{"compound": "AgRb3Se6U2", "space_group": "C2/m, no. 12", "method": "r2SCAN+rVV10", "calculated band gap of the insulating spin channel [eV]": 2.42}
{"compound": "KLiSe3U", "space_group": "Cmcm, no. 63", "method": "r2SCAN+rVV10", "calculated band gap of the insulating spin channel [eV]": 2.74}